Simulation summary

Task: estimate the PET-OMat-S (machine-learned potential) result for NiS in Fm-3m.
Answer: unit cell volume (8 atoms) 105.6 Å³

Q: What does r2SCAN give for rhombohedral LiLuS2 in #166?
A: The conventional cell volume (hexagonal axes) is 232.7 Å³ and the number of formula units Z is 3.

Task: estimate the r2SCAN result for tetragonal NiBe2Si in #139.
Answer: conventional cell volume (Z = 4) 156.0 Å³

Task: estimate the r2SCAN result for orthorhombic Pb2Al2O5 in #55.
Answer: cell volume V (Z = 2) 260.5 Å³

Task: estimate the PET-OMAD-S (machine-learned potential) result for orthorhombic TiVMo in #74.
Answer: unit cell volume 185.5 Å³ and number of formula units Z 4

Q: What does r2SCAN give for tetragonal Cs2AgF5 in #123?
A: The cell volume V is 179.4 Å³ and the number of formula units Z is 1.

Task: estimate the MACE-MPA-0 (machine-learned potential) result for WN2 in P63/mmc.
Answer: volume of the conventional unit cell (Z = 2) 55.21 Å³

Task: estimate the PBEsol result for spinel mercury thiochromite.
Answer: unit-cell volume 1050 Å³ and number of atoms in the cell 56

Q: What does PBEsol give for tetragonal BaCaTi2O6 in #123?
A: The unit cell volume is 119.5 Å³, the number of atoms in the cell is 10 and the volume per atom is 11.95 Å³.

Q: What does revTPSS give for rhombohedral NaRhO2 in #160?
A: The unit-cell volume (hexagonal axes, 12 atoms) is 133.8 Å³ and the volume per atom is 11.15 Å³.

Q: What does PET-OMAD-S (machine-learned potential) give for orthorhombic K2NaGaP2 in #72?
A: The volume of the conventional unit cell (24 atoms) is 600.3 Å³.

Task: estimate the MACE-MPA-0 (machine-learned potential) result for Zr2Ir2FeCo in C2/m.
Answer: volume of the unit cell 188.2 Å³ and number of formula units Z 2

Task: estimate the r2SCAN result for tetragonal Ag2Zn in #139.
Answer: unit cell volume (6 atoms) 96.79 Å³

Task: estimate the r2SCAN result for orthorhombic Na2TlInI4 in #74.
Answer: unit cell volume 1232 Å³ and number of formula units Z 4

Q: What does PBEsol give for orthorhombic chromium orthoniobate in #65?
A: The unit cell volume (Z = 2) is 127.6 Å³.

Task: estimate the r2SCAN result for trigonal TaNb2TiN4 in #156.
Answer: unit cell volume 84.50 Å³ and number of formula units Z 1

Q: What does r²SCAN+rVV10 give for tetragonal lithium perchlorate in #121?
A: The unit cell volume is 134.9 Å³ and the number of formula units Z is 2.

Q: What does r²SCAN+U give for NaInNpBr6 in P-31c?
A: The cell volume is 661.1 Å³ and the number of atoms in the cell is 18.

Q: What does HSE06+D3(BJ) give for ZrTa3Si4Te4 in I4mm?
A: The conventional cell volume is 473.1 Å³ and the number of atoms in the cell is 24.

Task: estimate the r²SCAN+rVV10 result for Ti2VTeSe4 in P1.
Answer: unit-cell volume 1381 Å³, number of formula units Z 8 and volume per atom 21.58 Å³

Q: What does r2SCAN give for RbAgO in I4/mmm?
A: The unit cell volume (24 atoms) is 584.9 Å³.

Q: What does PBEsol give for tetragonal KNb3O7 in #119?
A: The cell volume is 266.9 Å³ and the number of atoms in the cell is 22.

Q: What does r²SCAN+rVV10 give for monoclinic NbAsO3 in #15?
A: The volume of the unit cell is 544.0 Å³ and the number of formula units Z is 8.

Q: What does MACE-MPA-0 (machine-learned potential) give for tetragonal Zr2CrAu in #123?
A: The conventional cell volume (Z = 1) is 74.54 Å³.